With GGA-PBEsol, we obtain for trigonal Hg₂Mg₄S₃Se₃ in P3m1 a conventional cell volume (Z = 1) of 302.9 Å³ and a volume per atom of 25.25 Å³.
Calculations on orthorhombic Fr₂ZnCdAs₂ in Amm2 with LC-ωPBE yield a unit cell volume of 392.3 Å³ and a number of formula units Z of 2.